Calculations on HfTi3WC5 (space group R3m) with OFR2 yield a DOS within ~0.2 eV of E_F of 0.239 states/eV per atom.

With r2SCAN, we obtain for La6RhSn2 (space group P-62m) an electron occupation of the 5d subshell per lanthanum atom of 2.2, an occupied La 5d band center relative to the Fermi level of -1.44 eV, an electron occupation of the 4f subshell per lanthanum atom of 0.1, an occupied La 4f band center relative to the Fermi level of -1.19 eV, an electron occupation of the 4d subshell per rhodium atom of 8.3 and an occupied Rh 4d band center relative to the Fermi level of -2.51 eV.

Calculations on fluorine incorporated on the sulfur sublattice in orthorhombic FeS2 with r²SCAN with HSE06 band edges yield a 300 K emission peak width (FWHM) for capture of a VBM hole by the -1 charge state of 0.27 eV.

Calculations on the (001) surface of Mn2Ni4GaAl (space group P4/mmm) (top layer a half layer of MnGa, then 2 Ni) with r2SCAN yield a sphere-integrated magnetic moment of the topmost manganese atoms of 4.03 μB and a sphere-integrated magnetic moment of the topmost nickel atoms of 0.56 μB.

With r²SCAN+rVV10, we obtain for C18H18N4O4 (space group P-1) an average electron effective mass of 7.40 m₀.

Calculations on K3Tb2BiTe6 (space group C2/m) with r²SCAN+rVV10 yield an energy separation between the two highest valence bands of 0.00 eV.

With HSE06, we obtain for platinum incorporated on the zirconium sublattice in ZrO2 (space group Pca21) a 300 K emission peak width (FWHM) for capture of a VBM hole by the -1 charge state of 0.76 eV.

With r2SCAN, we obtain for the (001) surface of PtS (space group P42/mmc) (ending in half a plane of Pt over S) a tensile surface stress τ averaged over in-plane directions of -1.8 N/m.

With r²SCAN+U, we obtain for BaCu4TiO(PO4)4 (space group P4212) a calculated smallest direct gap of 2.55 eV.

Calculations on HfTaNi4 (space group Imma) with r2SCAN yield an interband imaginary permittivity ε″ at 3 eV of 29 and an interband imaginary permittivity ε″ at 5 eV of 13.

Calculations on IrWO5 (space group Pnma) with r²SCAN+rVV10 (remark: the magnetic order is undecided) yield a maximum local magnetic moment of 0.12 μB, a μ_0M of 0.03 T and a magnitude of the spin polarization at the Fermi level of 65 %.

With r2SCAN, we obtain for Co5Si (space group Cmmm) an interband imaginary permittivity ε″ at 0.5 eV of 82, an interband imaginary permittivity ε″ at 0.75 eV of 44, an interband imaginary permittivity ε″ at 1 eV of 29, an interband imaginary permittivity ε″ at 1.25 eV of 24, an interband imaginary permittivity ε″ at 1.5 eV of 18 and an interband imaginary permittivity ε″ at 2 eV of 17.

Calculations on the (001) surface of Ta2NbC3 (space group Immm) (ending in half a plane of NbC over TaC) with r2SCAN yield a surface energy per unit area of 2.44 J m-2.

With r2SCAN, we obtain for Ag2Au4Zn (space group Cmmm) an average interband ε₂ between 800 and 2500 nm of 30.

With r2SCAN, we obtain for Pd2Al (space group I4/mmm) a mean atomic volume of 14.3 A^3/atom.

With r2SCAN, we obtain for Ru2SbAs3 (space group Pm) an electron occupation of the 4s subshell per arsenic atom of 1.7, a band center ε_4s − E_VBM of occupied As states of -10.97 eV, an electron occupation of the 4p subshell per arsenic atom of 3.3 and a band center ε_4p − E_VBM of occupied As states of -3.39 eV.